rev-vdW-DF2 gives an ultrathin sheet of MoO3-II (P21/m) (2L) a cleavage energy of 0.28 J/m².

PBE+D3(BJ) predicts that an ultrathin sheet of MoTe2 (P21/m) (3L) has a cleavage energy of 0.61 J/m².

PET-OMat-S+D3(BJ) (machine-learned potential) predicts that an ultrathin sheet of WMoS2Se2 (Cm) (2L) has a cleavage energy of 0.55 J/m².

PBE+D3(BJ) predicts that a sheet of LuTaS2Se2 (Pm) (2 layers) has a cleavage energy of 0.47 J/m².

PBE+D3(BJ) predicts that a sheet of ZrS2 (P63/mmc) (4 layers) has a cleavage energy of 0.42 J/m².

vdW-DF-cx predicts that an ultrathin sheet of LaI3 (R-3) (2L) has a cleavage energy of 0.21 J/m².

SevenNet-l3i5+D3(BJ) (machine-learned potential) predicts that an ultrathin sheet of 3R-MoSSe (R3m) (4L) has a cleavage energy of 0.55 J/m².

PBE+D3(BJ) gives an ultrathin sheet of Bi2Sb2SeTe5 (Pm) (2L) a cleavage energy of 0.43 J/m².